1. P63mc MgTe(10-10) on Fm-3m SrO(100): r²SCAN+rVV10 interface separation energy 0.72 J/m², d<sub>min</sub> (film–substrate) 1.98 angstrom, interfacial dipole energy 3.00 eV
2. Ir(100) [Fm-3m]/MgGeAs<sub>2</sub>(001) [I-42d] interface: r²SCAN+rVV10 (remark: this method failed a lab check: work of separation) interface separation energy 3.68 J/m²
3. TaIr<sub>3</sub>(110) [Pm-3m]/Sr<sub>3</sub>Sn<sub>2</sub>O<sub>7</sub>(100) [Cmcm] interface: r²SCAN+rVV10 (remark: this method failed a lab check: work of separation) interface separation energy 1.67 J/m²
4. CaF<sub>2</sub>(111) [Fm-3m]/ZrSe<sub>2</sub>(0001) [P-3m1] interface: r²SCAN+rVV10 interface separation energy 0.293 J/m², d<sub>min</sub> (film–substrate) 3.37 angstrom, interfacial dipole energy 0.401 eV
5. Pt<sub>2</sub>B(10-10) [P6<sub>3</sub>/mmc]/ZnGa<sub>2</sub>O<sub>4</sub>(111) [Fd-3m] interface: r²SCAN+rVV10 (remark: this method failed a lab check: work of separation) interface separation energy 2.88 J/m²
6. Ti(10-10) [P6<sub>3</sub>/mmc]/BaTe<sub>2</sub>(100) [I4/mcm] interface: r²SCAN+rVV10 (remark: this method failed a lab check: work of separation) interface separation energy 2.48 J/m²
7. Ta<sub>2</sub>GaC(0001) [P6<sub>3</sub>/mmc]/AlN(0001)A [P6<sub>3</sub>mc] interface: r²SCAN+rVV10 (remark: this method failed a lab check: work of separation) interface separation energy 4.55 J/m²
8. P4/mcc NbTe4(100) on P6/mmm YCu5(10-10): r²SCAN+rVV10 interface separation energy 1.80 J/m², d<sub>min</sub> (film–substrate) 2.43 angstrom, contact potential difference Φ(film) − Φ(substrate) 1.23 eV
9. RbF(100) [Fm-3m]/PtP<sub>2</sub>(100) [Pa-3] interface: r²SCAN+rVV10 interface separation energy 0.229 J/m², d<sub>min</sub> (film–substrate) 3.34 angstrom, interfacial dipole energy -0.535 eV
10. ScSi(010) [Cmcm]/Bi<sub>2</sub>O<sub>3</sub>(10-1) [P2<sub>1</sub>/c] interface: r²SCAN+rVV10 (remark: this method failed a lab check: work of separation) interface separation energy 1.82 J/m²
11. InSe(0001) [P-6m2]/ScAlN<sub>2</sub>(010) [Pmc2<sub>1</sub>] [wurtzite (10-10)] interface: r²SCAN+rVV10 interface separation energy 0.631 J/m², d<sub>min</sub> (film–substrate) 3.04 angstrom, interfacial dipole energy 0.631 eV
12. KBr(100) [Fm-3m]/YNiBi(100) [F-43m] interface: r²SCAN+rVV10 interface separation energy 0.689 J/m², d<sub>min</sub> (film–substrate) 2.75 angstrom, interfacial dipole energy -2.23 eV